First-principles data

Crystal  Symmetry  Method  Result
K₂YTlI₆  R3  PET-OMAD-S (machine-learned potential)  conventional cell volume (hexagonal axes) 1352 Å³; number of formula units Z 3; volume per atom 45.07 Å³
KPb₂OsO₆  P2₁/c  r²SCAN  conventional cell volume 310.2 Å³; number of atoms in the cell 20